Ca₂BaAs₂ in P3̄m1, #164
functional: DFT (LDA)
calculated band gap: 1.29 eV

AlGa₆P₃As₄ in R3m, #160
functional: DFT-PBEsol
bulk modulus: 76 GPa

VLuO₃ perovskite
functional: r²SCAN+U
highest phonon frequency: 668 cm-1
highest longitudinal phonon frequency at gamma: 667 cm-1
mean phonon frequency: 355 cm-1
Debye temperature of the mean phonon frequency: 682 K
widest phonon gap: 45 cm-1
zero point energy: 66.1 meV/atom

Cr₃Nb in contact with a-SiO₂
functional: DFT-r2SCAN
remark: a learned potential made the glass
effective work function: 3.951 eV
work function of the parted electrode: 3.795 eV

Co9B2Ge4 in I-42m
functional: DFT-r2SCAN
magnetic moment: 0.46 μB/atom

VU₂Ba₃O₉ in P3̄m1, #164
functional: r²SCAN+U
largest spin moment within a sphere: 2.09 μB

AlB2-type ZrB2 in P6/mmm, Ir substituting for Zr, 1 in 8
functional: SevenNet-0 (machine-learned potential)
substitution energy: 3.87 eV

Sn₂AgSbSe₄ in P2/m, #10
functional: r²SCAN+rVV10
elastic constant (C11): 96.4 GPa
elastic constant (C12): 44.1 GPa
elastic constant (C13): 49.4 GPa
elastic constant (C22): 91.6 GPa
elastic constant (C23): 53.7 GPa
elastic constant (C33): 79.5 GPa

BaAs₃ in C2/m, #12
functional: GAM
calculated band gap: 0.00 eV

MnCoP₄O₁₂ in C2/c, #15
functional: r²SCAN+U
energy above hull: 0.0 meV/atom
density: 3.24 g/cm³

BiTh₃Sb₃ in R3c, #161
functional: r²SCAN+rVV10
calculated band gap: 0.22 eV

PdCoO₂ delafossite, temp. 600 K
functional: r²SCAN+U
remark: metallic, and in good metals electrons carry most of the heat; by r2SCAN, their part is 140 W/(m K) at 300 K; the lattice part leaves out scattering by electrons, so may be too high
lattice thermal conductivity (a): 50 W/(m K)
lattice thermal conductivity (b): 50 W/(m K)
lattice thermal conductivity (c): 49 W/(m K)

BaLaGa3O7 in Cmm2
functional: DFT-HSE06
electronic permittivity: 3.30
refractive index: 1.82
birefringence: 0.029
reflectance below the gap: 0.084
electronic polarisability: 18.7 Å³ per formula unit

TiMn₂O₆ in P4₂/mnm, #136, temperature: 300
functional: r²SCAN+U
remark: without scattering by spins
lattice thermal conductivity in its best direction at 300 K by the Boltzmann equation in r2SCAN+U: 33.45 W/(m K)
mean lattice thermal conductivity with one isotope of each element at 300 K by the Boltzmann equation in r2SCAN+U: 25.49 W/(m K)
lattice thermal conductivity along a at 300 K by the Boltzmann equation in r2SCAN+U: 21.21 W/(m K)
lattice thermal conductivity along b at 300 K by the Boltzmann equation in r2SCAN+U: 21.21 W/(m K)
lattice thermal conductivity along c at 300 K by the Boltzmann equation in r2SCAN+U: 33.45 W/(m K)

AgAlTeS in I4̄2d, #122, statistically disordered mixed crystal
functional: DFT-HSE06
calculated band gap: 2.00 eV

PbInSe2 in Cm
functional: r²SCAN+rVV10
nearest neighbours (In–Se): 2.56 Å
nearest neighbours (Pb–Se): 2.88 Å

Co₃NiLa₄O₁₂ in P1̄, #2, temp. 300 K
functional: r²SCAN+U
lattice thermal conductivity (a): 4.1 W/(m K)
lattice thermal conductivity (b): 4.2 W/(m K)
lattice thermal conductivity (c): 3.0 W/(m K)

Na₂PdO₆H₆ in P3̄, #147
functional: r²SCAN+rVV10 shifted to the HSE06 gap
onset of direct absorption at 1 per μm: 4.23 eV
calculated onset above band gap: 0.32 eV
onset of direct absorption at 10 per μm: 4.46 eV
direct absorption at 589 nm: 0.00 per μm
efficiency of an ideal solar cell 0.5 μm thick by direct absorption: 0.0 %

monoclinic ZrO₂, F replacing O neighboring Sc replacing Zr
functional: DFT-r2SCAN
lowest energy found relative to the nearest pair (charge 0, 3.61 Å apart): 0.29 eV
lowest energy found relative to the nearest pair (charge 0, 3.75 Å apart): 0.32 eV
lowest energy found relative to the nearest pair (charge 0, 3.96 Å apart): 0.30 eV
lowest energy found relative to the nearest pair (charge 0, 4.31 Å apart): 0.30 eV
lowest energy found relative to the nearest pair (charge 0, 4.57 Å apart): 0.30 eV
lowest energy found relative to the nearest pair (charge 0, 4.81 Å apart): 0.31 eV

Sn₂GaMg₆ in Immm, #71
functional: DFT-r2SCAN
elastic constant (C44): 33.7 GPa
elastic constant (C55): 25.6 GPa
elastic constant (C66): 33.7 GPa

Cu₆PdGe in P6̄m2, #187
functional: DFT-r2SCAN
remark: metallic, and in good metals electrons carry most of the heat
electronic thermal conductivity by Wiedemann Franz at 300 K: 84 W/(m K)
bulk over shear modulus: 3.31
longitudinal sound speed: 4.85 km/s
transverse sound speed: 2.25 km/s
mean sound speed: 2.54 km/s
Debye temperature: 327 K
minimum lattice thermal conductivity: 0.97 W/(m K)

monoclinic HfO₂, Ca replacing Hf neighboring Sc replacing Hf
functional: PBE0
remark: the host may rearrange around Ca_Hf–Sc_Hf(-1); the host may rearrange around Ca_Hf(0)
binding energy (positive if they attract) (Ca_Hf(0) + Sc_Hf(-1) → Ca_Hf–Sc_Hf(-1)): 0.47 eV

Cs4Hg2PbSn in Amm2
functional: DFT-r2SCAN
distance to the next valence band: 0.54 eV

BaBAsO5 in P3121, at 300 K
functional: DFT-r2SCAN
median speed (heat carriers along the best direction): 2.8 km/s